Calculated properties

crystal  space group  method  remark  highest phonon wavenumber at q = 0 (without LO–TO splitting) [cm⁻¹]
Sr2YMoO6  C2/m  r2SCAN+U  without LO-TO splitting  789